BiO2 in C2/c
functional: an independent-particle absorption spectrum (r²SCAN, shifted to HSE06's gap)
calculated optical absorption edge minus bandgap: 0.16 eV
Δn at 589 nm: 0.244
optical constant n at 589 nm: 2.56

YSiBr5 in P21/m
functional: an independent-particle absorption spectrum (r²SCAN, shifted to HSE06's gap)
calculated optical absorption edge minus bandgap: 0.00 eV
Δn at 589 nm: 0.157
optical constant n at 589 nm: 1.92

Gd12Ga4O23 in Pm, gap: HSE06, wavelength: 589, thickness: 500
functional: an independent-particle absorption spectrum (r²SCAN, shifted to HSE06's gap)
calculated optical absorption edge minus bandgap: 0.22 eV
optical constant n at 589 nm: 2.09
Δn at 589 nm: 0.030